{"compound": "Y₂PdGe₃", "space_group": "P6/mmm", "method": "r²SCAN", "Y-4d N(EF) per eV per Y atom": 0.59, "Pd-4d N(EF) per eV per Pd atom": 0.16, "Ge-4s N(EF) per eV per Ge atom": 0.015, "Ge-4p N(EF) per eV per Ge atom": 0.13}
{"compound": "Ti(CO₃)₂", "space_group": "Pa3̄", "system": "temperature: 300", "method": "r²SCAN", "κL along the highest-κ direction at 300 K (r2SCAN, BTE) [W/m-K]": 1.32, "average lattice thermal conductivity κL at 300 K without isotope scattering (Boltzmann transport equation, r2SCAN) [W/m-K]": 1.32, "four-phonon contribution to the total scattering rate of heat-carrying phonons at 300 K (BTE, r2SCAN) [%]": 36.7, "Λ50 at 300 K (phonon BTE, r2SCAN) [nm]": 2.6, "κ_lat along the a axis at 300 K from the phonon Boltzmann equation in r2SCAN [W/m-K]": 1.32, "r2SCAN lattice thermal conductivity κL in the b direction at 300 K from the phonon Boltzmann equation [W/m-K]": 1.32}
{"compound": "dittmarite-type KNiPO₄·H₂O", "method": "r²SCAN+U", "computed band-gap energy [eV]": 4.26}
{"compound": "orthorhombic Sr₂Si", "system": "native Sr interstitial, in the growth that favours it most", "method": "r²SCAN with HSE06 band edges", "formation energy E_f of the defect with charge +2 for a Fermi level at the top of the valence band [eV]": 1.08, "formation energy E_f of the defect with charge +1 for a Fermi level at the top of the valence band [eV]": 1.87, "formation energy E_f of the defect with charge 0 for a Fermi level at the top of the valence band [eV]": 2.68}
{"compound": "Ca4AgSn3", "space_group": "P4/mmm", "method": "r²SCAN", "DOS at the Fermi level [per eV per atom]": 0.30}
{"compound": "ScPd₂Ga/aluminum nitride (0001)", "method": "r²SCAN with HSE06 band edges", "remark": "this method failed its lab check", "Schottky barrier Φn [eV]": 2.90, "Schottky barrier Φp [eV]": 2.71}
{"compound": "La₂Ni₉Ge", "space_group": "Cmmm", "method": "r²SCAN", "m(La) [μB]": -0.04}
{"compound": "PbCd2HgSe4", "space_group": "Fmm2", "method": "r²SCAN", "computed band-gap energy [eV]": 1.39}
{"compound": "PdSe₂O₅", "space_group": "C2/c", "system": "Pd-site Mn", "method": "HSE06", "remark": "further charges may be stable", "(0/+1) level relative to the valence band maximum [eV]": 1.01, "(0/+1) level's depth below the conduction band minimum [eV]": 1.84}
{"compound": "3R-NbSe2", "space_group": "R3m", "system": "-0.5% uniaxial strain along [11-20]", "method": "rVV10", "lowest ω_opt(Γ) (< 0 if imaginary) [cm⁻¹]": 123.2}
{"compound": "Cs₂SnP₂Se₆", "space_group": "P2₁/c", "method": "revPBE+D3", "E_f [eV/atom]": -0.57}
{"compound": "SrNiSi", "space_group": "P4/nmm", "system": "+1% biaxial strain in the (001) plane", "method": "HSE06", "average DOS within approximately ±0.2 eV of the Fermi level [states/eV per atom]": 0.543, "strain energy per atom [meV atom⁻¹]": 1.667, "mean biaxial stress (tension positive) [GPa]": 0.622}